tetragonal GaZn2Ir2 (P4/mbm, tetragonal) was studied in r2SCAN, where its ratio of absorption cross-section to particle volume for a small sphere suspended in water at wavelengths of 400 to 700 nm equals 17 μm²/μm³ and its ratio of absorption cross-section to particle volume for a small sphere suspended in water at wavelengths of 700 to 1350 nm equals 2.8 μm²/μm³.

Pt2Cu5Al (Pbam) was studied in r2SCAN, where its formation enthalpy equals -0.37 eV atom⁻¹.

Within r2SCAN, hexagonal Au2PtMg3Sc3 (P-62m, hexagonal) is found to have a color coordinate L* of 78, a CIE a* of 4, a CIELAB yellow-blue coordinate b* of 3 and a chroma C* of 5.

F on O's site in Nb9O21(PO4) (I-4) (site 8g at 0.18 0.78 0.02) was studied in r2SCAN with HSE06 band edges (remark: further charges may be stable; By its imaginary polar vibration the perfect crystal would distort at 0 K, and these numbers are for the undistorted form), where its E(1+/0) - E_VBM equals 3.69 eV and its E_CBM - E(1+/0) equals 0.00 eV.

N_O in rhombohedral W2Ba3O9 (R-3c, rhombohedral) (at (-0.0, 0.16, 0.09), Wyckoff 36f, defect E_form minimized over allowed chemical potentials) was studied in r2SCAN with HSE06 band edges (remark: further charges may be stable), where its defect formation energy ΔHD,q (q = 0, EF = EV) equals 2.62 eV and its defect formation energy ΔHD,q (q = -1, EF = EV) equals 4.20 eV.

Within r2SCAN, TaW3 (Cm) is found to have an average Bader volume of Ta of 14.4 Å^3 and an average Bader volume of W of 17.0 Å^3.

Within r2SCAN+rVV10, hexagonal CuBaSb (P63/mmc, hexagonal) is found to have a 450 nm reflectance of 35 %, a 550 nm reflectance of 47 %, a 633 nm reflectance of 49 % and a 650 nm reflectance of 49 %.

Ti7Mn2 (C2/m) was studied in LDA (remark: doubtful: it includes the strain energy of another functional's geometry), where its formation enthalpy equals -0.12 eV atom⁻¹.

orthorhombic LiKO (Cmce, orthorhombic) was studied in r2SCAN, where its K0 equals 40 GPa.

Within r2SCAN+rVV10 with HSE06 band edges, a WSeS/SnS2 van der Waals heterostructure (remark: this method failed a lab check: barrier for holes) is found to have a valence band step from WSeS to SnS2 of -1.459 eV.

Within HSE06, the Si 2p3/2 core level of monoclinic SiSe2 (P21/c, monoclinic) is found to have a binding energy EB (E_VBM = 0) of 99.90 eV.

GeSeS (Pmm2) (at 300 K) was studied in r2SCAN+rVV10, where its lattice thermal conductivity κL of an individual 100 nm crystallite along the a axis equals 19 W/mK, its b-axis κph within one 100 nm crystallite equals 14 W/mK and its intragranular κ_lat along the c axis (grain size 100 nm) equals 0.65 W/mK.

Within r2SCAN, tetragonal YbHCl (P4/nmm, tetragonal) is found to have an rms vibrational amplitude of ytterbium along a single axis at T = 298 K of 0.093 Å, an rms vibrational amplitude of hydrogen along a single axis at T = 298 K of 0.147 Å and an rms vibrational amplitude of chlorine along a single axis at T = 298 K of 0.101 Å.

rhombohedral Al3Co2Fe3 (R3m, rhombohedral) was studied in r2SCAN, where its elastic stiffness C11 equals 344 GPa, its elastic stiffness C12 equals 87.8 GPa, its elastic stiffness C13 equals 67.9 GPa, its elastic stiffness C33 equals 342 GPa, its elastic stiffness C44 equals 58.8 GPa and its elastic stiffness C14 equals -45.6 GPa.

V6GaAs (Pm-3) was studied in r2SCAN, where its free-carrier plasma frequency equals 3.38 eV, its RMS Fermi velocity equals 2.13 ×10⁵ m/s, its bulk resistivity × electron mean free path equals 10.0 ×10⁻¹⁶ Ω m² and its spin polarization P of the electric current equals -14 %.

tetragonal Pd2PuSi2 (I4/mmm, tetragonal) was studied in r2SCAN, where its calculated density equals 9.87 g/cc.